{"compound": "ZnAsF5", "space_group": "No. 15", "method": "r2SCAN", "average QTAIM atomic volume of Zn [Å³]": 9.0, "average QTAIM atomic volume of As [Å³]": 14.9, "average QTAIM atomic volume of F [Å³]": 13.8}
{"compound": "Y6Fe2Zn", "space_group": "No. 71", "method": "r2SCAN", "average QTAIM atomic volume of Y [Å³]": 22.4, "average QTAIM atomic volume of Fe [Å³]": 28.6, "average QTAIM atomic volume of Zn [Å³]": 38.1}
{"compound": "SrCa4Zn", "space_group": "No. 123", "method": "r2SCAN", "average QTAIM atomic volume of Sr [Å³]": 33.4, "average QTAIM atomic volume of Ca [Å³]": 37.3, "average QTAIM atomic volume of Zn [Å³]": 47.8}
{"compound": "Ti4NiZn", "space_group": "No. 123", "method": "r2SCAN", "average QTAIM atomic volume of Ni [Å³]": 18.0, "average QTAIM atomic volume of Zn [Å³]": 19.2}
{"compound": "Mn2Pd9In", "space_group": "No. 123", "method": "r2SCAN", "average QTAIM atomic volume of Mn [Å³]": 10.9, "average QTAIM atomic volume of Pd [Å³]": 16.3, "average QTAIM atomic volume of In [Å³]": 14.4}
{"compound": "FeHC5O4", "space_group": "C2/m", "method": "r2SCAN", "average QTAIM atomic volume of Fe [Å³]": 9.5, "average QTAIM atomic volume of H [Å³]": 5.8, "average QTAIM atomic volume of C [Å³]": 7.8, "average QTAIM atomic volume of O [Å³]": 13.8}
{"compound": "C7H6ClN5", "space_group": "P21/c", "method": "r2SCAN+rVV10", "average QTAIM atomic volume of C [Å³]": 10.1, "average QTAIM atomic volume of H [Å³]": 5.2, "average QTAIM atomic volume of N [Å³]": 13.9, "average QTAIM atomic volume of Cl [Å³]": 29.8}
{"compound": "NbNi", "space_group": "No. 166", "method": "r2SCAN", "average QTAIM atomic volume of Nb [Å³]": 15.1, "average QTAIM atomic volume of Ni [Å³]": 13.0}
{"compound": "Cu2NiSn3S8", "space_group": "No. 166", "method": "r2SCAN", "average QTAIM atomic volume of Cu [Å³]": 14.5, "average QTAIM atomic volume of Ni [Å³]": 10.7, "average QTAIM atomic volume of Sn [Å³]": 14.5, "average QTAIM atomic volume of S [Å³]": 23.9}
{"compound": "ScAuSi", "space_group": "No. 189", "method": "r2SCAN", "average QTAIM atomic volume of Sc [Å³]": 11.0, "average QTAIM atomic volume of Au [Å³]": 23.0, "average QTAIM atomic volume of Si [Å³]": 18.1}
{"compound": "V4Rh3Pt2", "space_group": "No. 12", "method": "r2SCAN", "average QTAIM atomic volume of V [Å³]": 9.7, "average QTAIM atomic volume of Rh [Å³]": 16.2, "average QTAIM atomic volume of Pt [Å³]": 18.8}
{"compound": "NaGdS2 (sodium gadolinium sulfide)", "space_group": "No. 166", "method": "r2SCAN", "average QTAIM atomic volume of Na [Å³]": 9.4, "average QTAIM atomic volume of Gd [Å³]": 16.6, "average QTAIM atomic volume of S [Å³]": 33.4}
{"compound": "Au4SiP8", "space_group": "No. 88", "method": "r2SCAN", "average QTAIM atomic volume of Au [Å³]": 23.1, "average QTAIM atomic volume of Si [Å³]": 8.9, "average QTAIM atomic volume of P [Å³]": 18.2}
{"compound": "U2CmO6", "space_group": "Cc", "method": "r2SCAN+U", "average QTAIM atomic volume of U [Å³]": 15.5, "average QTAIM atomic volume of Cm [Å³]": 16.6, "average QTAIM atomic volume of O [Å³]": 12.5}
{"compound": "Y6Pd2Ga", "space_group": "No. 71", "method": "r2SCAN", "average QTAIM atomic volume of Y [Å³]": 21.9, "average QTAIM atomic volume of Pd [Å³]": 32.1, "average QTAIM atomic volume of Ga [Å³]": 40.5}
{"compound": "HfCo2Zn", "space_group": "No. 123", "method": "r2SCAN", "average QTAIM atomic volume of Hf [Å³]": 12.7, "average QTAIM atomic volume of Co [Å³]": 14.0, "average QTAIM atomic volume of Zn [Å³]": 13.0}
{"compound": "La4Rh2Ir", "space_group": "No. 43", "method": "r2SCAN", "average QTAIM atomic volume of La [Å³]": 26.4, "average QTAIM atomic volume of Rh [Å³]": 31.8, "average QTAIM atomic volume of Ir [Å³]": 30.7}
{"compound": "La2NiPd3Ga2", "space_group": "No. 156", "method": "r2SCAN", "average QTAIM atomic volume of La [Å³]": 22.3, "average QTAIM atomic volume of Ni [Å³]": 16.7, "average QTAIM atomic volume of Pd [Å³]": 21.5, "average QTAIM atomic volume of Ga [Å³]": 17.5}
{"compound": "Gd2RuGa6", "space_group": "No. 225", "method": "r2SCAN", "average QTAIM atomic volume of Gd [Å³]": 18.0, "average QTAIM atomic volume of Ru [Å³]": 20.4, "average QTAIM atomic volume of Ga [Å³]": 18.5}
{"compound": "Sc3HfGeSi7", "space_group": "Pmm2", "method": "r2SCAN", "average QTAIM atomic volume of Sc [Å³]": 10.6, "average QTAIM atomic volume of Hf [Å³]": 13.7, "average QTAIM atomic volume of Ge [Å³]": 21.6, "average QTAIM atomic volume of Si [Å³]": 19.2}
{"compound": "Nb3C2P", "space_group": "No. 194", "method": "r2SCAN", "average QTAIM atomic volume of Nb [Å³]": 11.7, "average QTAIM atomic volume of C [Å³]": 11.8, "average QTAIM atomic volume of P [Å³]": 17.9}
{"compound": "La2Pd3PtSb4", "space_group": "No. 115", "method": "r2SCAN", "average QTAIM atomic volume of La [Å³]": 23.4, "average QTAIM atomic volume of Pd [Å³]": 21.1, "average QTAIM atomic volume of Pt [Å³]": 24.1, "average QTAIM atomic volume of Sb [Å³]": 23.9}
{"compound": "NdWO4Cl", "space_group": "No. 12", "method": "r2SCAN", "average QTAIM atomic volume of Nd [Å³]": 16.6, "average QTAIM atomic volume of W [Å³]": 11.6, "average QTAIM atomic volume of O [Å³]": 17.1, "average QTAIM atomic volume of Cl [Å³]": 32.5}
{"compound": "Ag2ZnF6", "space_group": "No. 14", "method": "r2SCAN", "average QTAIM atomic volume of Ag [Å³]": 15.9, "average QTAIM atomic volume of Zn [Å³]": 8.7, "average QTAIM atomic volume of F [Å³]": 14.6}
{"compound": "Sr2AuAl6Si4", "space_group": "No. 166", "method": "r2SCAN", "average QTAIM atomic volume of Sr [Å³]": 19.7, "average QTAIM atomic volume of Au [Å³]": 38.4, "average QTAIM atomic volume of Al [Å³]": 8.5, "average QTAIM atomic volume of Si [Å³]": 38.0}
{"compound": "Hf6RuSb2", "space_group": "No. 189", "method": "r2SCAN", "average QTAIM atomic volume of Hf [Å³]": 17.4, "average QTAIM atomic volume of Ru [Å³]": 25.6, "average QTAIM atomic volume of Sb [Å³]": 29.4}
{"compound": "Cs4Ta2S11", "space_group": "No. 29", "method": "r2SCAN+rVV10", "average QTAIM atomic volume of Cs [Å³]": 37.5, "average QTAIM atomic volume of Ta [Å³]": 12.0, "average QTAIM atomic volume of S [Å³]": 29.8}
{"compound": "CeZn2Al2", "space_group": "No. 139", "method": "r2SCAN", "average QTAIM atomic volume of Ce [Å³]": 22.1, "average QTAIM atomic volume of Zn [Å³]": 22.4, "average QTAIM atomic volume of Al [Å³]": 14.6}
{"compound": "SmAuAl", "space_group": "No. 62", "method": "r2SCAN", "average QTAIM atomic volume of Sm [Å³]": 19.1, "average QTAIM atomic volume of Au [Å³]": 33.3, "average QTAIM atomic volume of Al [Å³]": 12.3}
{"compound": "KCo2Se3", "space_group": "No. 11", "method": "r2SCAN", "average QTAIM atomic volume of K [Å³]": 21.5, "average QTAIM atomic volume of Co [Å³]": 11.5, "average QTAIM atomic volume of Se [Å³]": 29.2}
{"compound": "Sr3CuAg3", "space_group": "C2/m", "method": "r2SCAN", "average QTAIM atomic volume of Sr [Å³]": 22.4, "average QTAIM atomic volume of Cu [Å³]": 24.6, "average QTAIM atomic volume of Ag [Å³]": 36.0}
{"compound": "Ag3RuF8", "space_group": "No. 21", "method": "r2SCAN", "average QTAIM atomic volume of Ag [Å³]": 21.0, "average QTAIM atomic volume of Ru [Å³]": 10.0, "average QTAIM atomic volume of F [Å³]": 15.2}